First-principles data

HSE06 with spin-orbit coupling where it matters, at 300 K run on triclinic In3AsSe6 (space group P-1) finished: density-of-states mass of the electrons in HSE06 = 0.47 mₑ
HSE06 with spin-orbit coupling where it matters, at 300 K run on Cu2BeGeTe4 (space group I-4) finished: density-of-states mass of the electrons in HSE06 = 0.39 mₑ
HSE06 with spin-orbit coupling where it matters, at 300 K run on monoclinic BaSnS3 (space group P2_1/c) finished: density-of-states mass of the electrons in HSE06 = 1.69 mₑ